Crystal, Symmetry, Functional, Unit cell volume [Å³], Number of atoms in the cell
BiAgLi₂, F-43m, PET-OMat-S (machine-learned potential), 321.1, 16